{"formula": "tetragonal LaYTc4Si4", "sg": "P4/mmm, no. 123", "xc": "r2SCAN meta-GGA", "remark": "the magnetic order is undecided", "magnetic moment per formula unit [μB]": 0.00}